Formula & Symmetry & Method & Remark & Result \\
\hline
Cu2HfTa2WO11 & C2/c, #15 & r²SCAN+U & - & unit cell volume 847.3 Å³; number of formula units Z 4 \\
GdFeO3 & Pnma, #62 & rev-vdW-DF2 & - & unit cell volume 229.2 Å³; number of formula units Z 4 \\
MgSnO2 & P4mm, #99 & vdW-DF2 & - & unit cell volume (Z = 1) 80.21 Å³ \\
TiSiC2 & P63mc, #186 & r2SCAN & - & unit cell volume (16 atoms) 187.4 Å³; volume per atom 11.71 Å³ \\
Pb2PtS6 & C2/m & r²SCAN+rVV10 & - & unit cell volume (Z = 2) 398.4 Å³ \\
Li2Sc2ZrSe6 & C2/m, #12 & r2SCAN & - & unit cell volume (22 atoms) 496.1 Å³ \\
RuCoPdSi6 & Imm2, #44 & SevenNet-l3i5 (machine-learned potential) & doubtful: it relaxed to a cell whose proportions differ from the given one's by over 8% & unit cell volume 259.2 Å³; number of atoms in the cell 18 \\
Bi13Te12Se4Cl8 & R-3m & r²SCAN+rVV10 & - & unit cell volume (hexagonal axes) 3625 Å³; number of formula units Z 3 \\
In3Te & Imma & r²SCAN+rVV10 & - & unit cell volume 454.2 Å³; number of formula units Z 4 \\
SrCu2O2 & I41/amd & r2SCAN & - & unit cell volume 291.8 Å³; number of atoms in the cell 20; volume per atom 14.59 Å³ \\
BaPdF6 & R-3m, #166 & r2SCAN & - & unit cell volume (hexagonal axes) 347.5 Å³; number of atoms in the cell 24 \\
Sc2TeS & R3m, #160 & r2SCAN & - & unit cell volume (hexagonal axes) 254.2 Å³; number of formula units Z 3 \\
Mn3Cu4Si & P-6m2 & r2SCAN & - & unit cell volume (Z = 1) 100.7 Å³ \\
CsRaCl3 & Pnma & r²SCAN+rVV10 & - & unit cell volume (Z = 4) 730.2 Å³ \\
Pd2SnGe & Pmn21, #31 & r2SCAN & - & unit cell volume (8 atoms) 142.3 Å³; volume per atom 17.79 Å³ \\
Si5Sn & R32 & PBEsol & - & unit cell volume (hexagonal axes) 311.3 Å³; number of atoms in the cell 18; volume per atom 17.30 Å³ \\